Compound	Symmetry	Method	Remark	net magnetization [μ_B/atom]
TlBH4	P42/nmc	DFT (r2SCAN)	-	0.00
LaBiTe	Pnma, no. 62	DFT (r2SCAN)	-	0.00
TiP2O7	P21	r²SCAN+rVV10	-	0.00
PtTe2Cl6	P-1, no. 2	r²SCAN+D4	-	0.00
Ti2V	P63/mmc	DFT-PBEsol	-	0.00
FeNbV2O8	P2/m, no. 10	r²SCAN+U	the magnetic order is undecided	0.25
CaPaPt4	I4mm	DFT (r2SCAN)	-	0.00
K2O	C2/m, no. 12	hybrid DFT (HSE06)	-	0.00